Within DFT (PBEsol), fluorite-type CoSi2 [Fm-3m] is found to have a total spin moment per formula unit of 0.00 μB.